Computed values

compound	symmetry	method	remark	result
Fe₈Co₃O₁₆	P2/m, no. 10	r2SCAN+U	-	volume of the conventional unit cell 290.2 Å³; number of formula units Z 1
MgZn2O3	P63mc	DFT (PBEsol)	-	volume of the conventional unit cell (Z = 2) 142.3 Å³
ZrBi₂O₅	R-3m, no. 166	r2SCAN+rVV10	-	volume of the conventional unit cell (hexagonal axes) 324.0 Å³; number of atoms in the cell 24
Sn₂InCuO₆	R3, no. 146	r2SCAN meta-GGA	-	volume of the conventional unit cell (hexagonal axes) 372.7 Å³; number of formula units Z 3; volume per atom 12.42 Å³
Sc2RuGe2	C2/m	r2SCAN meta-GGA	-	volume of the conventional unit cell (Z = 4) 360.6 Å³
RhMg₂Ge	R3m, no. 160	r2SCAN meta-GGA	-	volume of the conventional unit cell (hexagonal axes) 212.6 Å³; number of atoms in the cell 12
Al₄PdFe₃	P2/m, no. 10	r2SCAN meta-GGA	-	volume of the conventional unit cell 104.2 Å³; number of atoms in the cell 8; volume per atom 13.03 Å³
GaTi2SbO8	P2/c	r2SCANh	-	volume of the conventional unit cell 248.6 Å³; number of atoms in the cell 24; volume per atom 10.36 Å³
CH	P-3m1	r2SCAN+rVV10	-	volume of the conventional unit cell 25.25 Å³; number of atoms in the cell 4
Zr₃Sc₂N₆	C2/m, no. 12	r2SCAN meta-GGA	-	volume of the conventional unit cell (Z = 2) 282.5 Å³
Fe2Rh3Pt2	C2/m	PET-OMat-S (machine-learned potential)	not the ground state	volume of the conventional unit cell (14 atoms) 197.3 Å³
Bi₃Ce₂Li₂	R-3m, no. 166	DFT (PBE)	-	volume of the conventional unit cell (hexagonal axes, Z = 3) 635.7 Å³
NdSb2O4Cl	P4/mmm	r2SCAN meta-GGA	-	volume of the conventional unit cell 129.4 Å³; number of formula units Z 1; volume per atom 16.17 Å³
Zn₃AuCu₂	P4/mmm, no. 123	HSE06 hybrid DFT	-	volume of the conventional unit cell 84.00 Å³; number of atoms in the cell 6; volume per atom 14.00 Å³
AlFe₈	R-3, no. 148	r2SCAN meta-GGA	-	volume of the conventional unit cell (hexagonal axes, Z = 3) 320.8 Å³
Ga₃AsSb₂	Imm2, no. 44	PET-OMAD-S (machine-learned potential)	-	volume of the conventional unit cell 317.4 Å³; number of formula units Z 2
Cd₃AuCa₄	Pmm2, no. 25	r2SCAN meta-GGA	-	volume of the conventional unit cell 228.1 Å³; number of formula units Z 1; volume per atom 28.51 Å³
WFeN₂	P6₃mc, no. 186	r2SCAN meta-GGA	-	volume of the conventional unit cell 83.76 Å³; number of formula units Z 2
Ca2Fe3O8	P-1	r2SCAN meta-GGA	-	volume of the conventional unit cell (13 atoms) 155.3 Å³
InMgSe₂I	P2/m, no. 10	DFT (PBEsol)	-	volume of the conventional unit cell (5 atoms) 142.0 Å³; volume per atom 28.40 Å³
dysprosium orthovanadate (DyVO₄)	I4₁/amd, no. 141	SOGGA	-	volume of the conventional unit cell 315.0 Å³; number of formula units Z 4; volume per atom 13.12 Å³
SnAlMn₄Ge	Cm, no. 8	r2SCAN meta-GGA	-	volume of the conventional unit cell (Z = 6) 669.5 Å³
K3TeH	Pm-3m	DFT (PBEsol)	-	volume of the conventional unit cell (Z = 1) 148.0 Å³
RuCo₂Si	Fm-3m, no. 225	DFT (PBE)	-	volume of the conventional unit cell 192.3 Å³; number of formula units Z 4; volume per atom 12.02 Å³